First-principles data

[MACE-MPA-0+D3(BJ) (machine-learned potential)] FeO2 (P42nm), +1.6% uniaxial strain along [100]: ω_max(Γ) of the simulation cell = 476.9 1/cm, elastic strain energy = 0.071 meV/atom, uniaxial stress (tension positive) = 0.394 GPa
[DFT-r2SCAN] Nb2Co2Ga (P4/mbm): plasma energy = 2.48 eV, r.m.s. Fermi speed = 2.79 ×10⁵ m/s, electrical resistivity times electron MFP = 23.5 ×10⁻¹⁶ Ω m², minimum plasma frequency = 2.22 eV, maximum Drude plasma frequency = 2.94 eV, ρ × λ (best axis) = 17.0 ×10⁻¹⁶ Ω m²
[PBEsol+DMFT at 600 K, paramagnetic] Sr3CuRhO6 (C2/c) (remark: perhaps too narrow): PM-state E_gap (DMFT) = 0.3 eV
[DFT-r2SCAN] FePd6Ag (P4/mmm): imaginary part of the interband dielectric function at 0.5 eV = 39, imaginary part of the interband dielectric function at 0.75 eV = 43, imaginary part of the interband dielectric function at 1 eV = 47, imaginary part of the interband dielectric function at 1.25 eV = 42, imaginary part of the interband dielectric function at 1.5 eV = 34, imaginary part of the interband dielectric function at 2 eV = 23